Simulation summary

Task: estimate the r2SCAN shifted to the HSE06 gap result for the barium calcium zirconium oxide BaCaZr2O6 [Cmmm, No. 65].
Answer: index of refraction along a at a wavelength of 589 nm 2.06, index of refraction for b-polarized light (589 nm) 2.04 and RI at 589 nm (along c) 2.06

Q: What does r2SCAN+rVV10 shifted to the HSE06 gap give for C12H12Cu3N8 [P-1, No. 2]?
A: The index of refraction at 20° to the b-axis for a wavelength of 589 nm is 1.75, the index of refraction at 22° to the a-axis for a wavelength of 589 nm is 1.84 and the n(589 nm) at 14° from c is 1.95.

Task: estimate the r2SCAN+U+rVV10 shifted to the HSE06 gap result for the cesium plutonium vanadium chloride CsPuVCl6 [P312, No. 149].
Answer: refractive index perpendicular to the c axis at 589 nm 1.64 and RI at 589 nm (along c) 1.61

Q: What does r2SCAN shifted to the HSE06 gap give for Gd2VO8P [I-4m2, No. 119]?
A: The refractive index perpendicular to the c axis at 589 nm is 1.90 and the RI at 589 nm (along c) is 2.04.

Task: estimate the r2SCAN shifted to the HSE06 gap result for AcSeF [P63/mmc, No. 194].
Answer: refractive index perpendicular to the c axis at 589 nm 2.31 and RI at 589 nm (along c) 2.39

Task: estimate the r2SCAN shifted to the HSE06 gap result for ScTaRh2Sb2 [Pmn21].
Answer: index of refraction along a at a wavelength of 589 nm 5.11, index of refraction for b-polarized light (589 nm) 5.15 and RI at 589 nm (along c) 5.20

Task: estimate the r2SCAN+U shifted to the HSE06 gap result for Nd2CoS2O14Te2 [P-1, No. 2].
Answer: n(589 nm) at 32° from c 1.78, index of refraction at 58° to the b-axis for a wavelength of 589 nm 1.85 and index of refraction at 27° to the a-axis for a wavelength of 589 nm 1.87

Q: What does r2SCAN+U shifted to the HSE06 gap give for the copper iron oxide Cu3FeO6 [Cmmm, No. 65]?
A: The index of refraction along a at a wavelength of 589 nm is 4.67, the index of refraction for b-polarized light (589 nm) is 4.81 and the RI at 589 nm (along c) is 4.13.

Q: What does r2SCAN+rVV10 shifted to the HSE06 gap give for C8H8CoN4O2S2 [P21/c, No. 14]?
A: The n(589 nm) at 18° from c is 1.72, the index of refraction for b-polarized light (589 nm) is 1.87 and the index of refraction at 24° to the a-axis for a wavelength of 589 nm is 2.45.

Q: What does r2SCAN+rVV10 shifted to the HSE06 gap give for MgCO3·3H2O [P21/c, No. 14]?
A: The index of refraction along a at a wavelength of 589 nm is 1.44, the index of refraction for b-polarized light (589 nm) is 1.52 and the n(589 nm, E ⊥ ab) is 1.55.
As measured, it has a refractive index of 1.501 (nesquehonite, at 589 nm, anisotropic crystal).

Q: What does r2SCAN shifted to the HSE06 gap give for YGeSbO5 [Pbca, No. 61]?
A: The index of refraction along a at a wavelength of 589 nm is 2.05, the index of refraction for b-polarized light (589 nm) is 2.03 and the RI at 589 nm (along c) is 2.04.

Task: estimate the HSE06 result for Ti4Co3IrSb4 [P-43m] (remark: doubtful: two programs disagree under PBEsol).
Answer: index of refraction n for 589 nm light 4.699 and extinction coefficient k at 589 nm 0.078

Task: estimate the r2SCAN+U shifted to the HSE06 gap result for the zirconium vanadium oxide Zr15VO32 [P1, No. 1].
Answer: n(589 nm) at 4° from c 2.08, index of refraction at 22° to the b-axis for a wavelength of 589 nm 2.15 and index of refraction at 20° to the a-axis for a wavelength of 589 nm 2.16

Q: What does r2SCAN shifted to the HSE06 gap + spin-orbit coupling give for the cesium thallium lanthanum chloride CsTl2LaCl6 [R3, No. 146]?
A: The refractive index perpendicular to the c axis at 589 nm is 1.82 and the RI at 589 nm (along c) is 1.79.

Q: What does r2SCAN shifted to the HSE06 gap give for Na4US5 [I4/m]?
A: The refractive index perpendicular to the c axis at 589 nm is 2.74 and the RI at 589 nm (along c) is 3.06.

Q: What does r2SCAN+U shifted to the HSE06 gap give for 9R-cesium nickel fluoride?
A: The refractive index perpendicular to the c axis at 589 nm is 1.57 and the RI at 589 nm (along c) is 1.59.
Experiment gives CsNiF3 (P63/mmc) a refractive index of 1.5102 (at 589 nm, greatest principal value).

Task: estimate the r2SCAN+rVV10 shifted to the HSE06 gap result for As2Te2Se [R-3m, No. 166].
Answer: refractive index perpendicular to the c axis at 589 nm 6.25 and RI at 589 nm (along c) 8.29

Q: What does r2SCAN+rVV10 shifted to the HSE06 gap give for C12H12BrIO2 [P-1, No. 2]?
A: The index of refraction at 16° to the b-axis for a wavelength of 589 nm is 1.61, the index of refraction at 54° to the a-axis for a wavelength of 589 nm is 1.78 and the index of refraction at 36° to the a-axis for a wavelength of 589 nm is 1.97.

Task: estimate the r2SCAN shifted to the HSE06 gap result for Ga2O3 (gallium oxide) [Cmc21, No. 36].
Answer: index of refraction along a at a wavelength of 589 nm 1.72, index of refraction for b-polarized light (589 nm) 1.69 and RI at 589 nm (along c) 1.72
In the lab, Ga2O3 (C2/m) shows a refractive index of 1.93. In the lab, Ga2O3 (β, C2/m) shows a refractive index of 1.95 (at 589 nm).

Q: What does r2SCAN+rVV10 shifted to the HSE06 gap give for La5AgTe8 [I-4]?
A: The refractive index perpendicular to the c axis at 589 nm is 4.36 and the RI at 589 nm (along c) is 4.11.

Task: estimate the r2SCAN+rVV10 shifted to the HSE06 gap result for AgHgSI [Pmma].
Answer: index of refraction along a at a wavelength of 589 nm 2.66, index of refraction for b-polarized light (589 nm) 2.52 and RI at 589 nm (along c) 2.71

Task: estimate the r2SCAN shifted to the HSE06 gap result for the yttrium molybdenum boride YMoB4 [Pbam, No. 55].
Answer: index of refraction along a at a wavelength of 589 nm 3.73, index of refraction for b-polarized light (589 nm) 4.06 and RI at 589 nm (along c) 3.83

Q: What does r2SCAN+U shifted to the HSE06 gap give for MgMn2P2O8F2 [P1, No. 1]?
A: The index of refraction at 48° to the b-axis for a wavelength of 589 nm is 1.70, the n(589 nm) nearly ⊥ bc is 1.82 and the n(589 nm) at 35° from c is 1.88.

Task: estimate the r2SCAN shifted to the HSE06 gap + spin-orbit coupling result for TlPb2LaS4 [P2/m].
Answer: n(589 nm) at 51° from c 3.70, index of refraction for b-polarized light (589 nm) 3.71 and index of refraction at 32° to the a-axis for a wavelength of 589 nm 3.82

Q: What does r2SCAN shifted to the HSE06 gap give for CeBaBS4 [P21/m, No. 11]?
A: The n(589 nm) at 54° from c is 2.22, the index of refraction for b-polarized light (589 nm) is 2.23 and the index of refraction at 35° to the a-axis for a wavelength of 589 nm is 2.27.

Task: estimate the r2SCAN+rVV10 shifted to the HSE06 gap result for the radium manganese antimonide RaMn2Sb2 [I4/mmm, No. 139].
Answer: refractive index perpendicular to the c axis at 589 nm 3.79 and RI at 589 nm (along c) 4.52

Task: estimate the r2SCAN+rVV10 shifted to the HSE06 gap result for Rb2TeS2 [Cmc21, No. 36].
Answer: index of refraction along a at a wavelength of 589 nm 3.03, index of refraction for b-polarized light (589 nm) 2.03 and RI at 589 nm (along c) 2.82

Task: estimate the r2SCAN+rVV10 shifted to the HSE06 gap result for the cesium thallium titanium bromide CsTlTiBr6 [P312, No. 149].
Answer: refractive index perpendicular to the c axis at 589 nm 2.57 and RI at 589 nm (along c) 2.08

Q: What does r2SCAN shifted to the HSE06 gap give for TlCd3C4O12 [R32, No. 155]?
A: The refractive index perpendicular to the c axis at 589 nm is 1.94 and the RI at 589 nm (along c) is 1.74.

Task: estimate the r2SCAN shifted to the HSE06 gap result for the potassium plutonium molybdenum oxide KPuMo2O8 [P-3m1, No. 164].
Answer: refractive index perpendicular to the c axis at 589 nm 1.98 and RI at 589 nm (along c) 1.95

Q: What does r2SCAN shifted to the HSE06 gap give for Ga2CdSeS3 [P1, No. 1]?
A: The n(589 nm) at 47° from c is 2.48, the index of refraction at 42° to the a-axis for a wavelength of 589 nm is 2.49 and the index of refraction at 43° to the b-axis for a wavelength of 589 nm is 2.51.

Q: What does r2SCAN shifted to the HSE06 gap give for the calcium nickel cobalt nitride Ca2NiCoN2 [Pmmm, No. 47]?
A: The index of refraction along a at a wavelength of 589 nm is 3.99, the index of refraction for b-polarized light (589 nm) is 1.07 and the RI at 589 nm (along c) is 2.64.